r2SCAN run on tetragonal SnGa₅Sc₂ (space group P4/mmm, tetragonal) finished: heat of formation = -0.4 eV atom⁻¹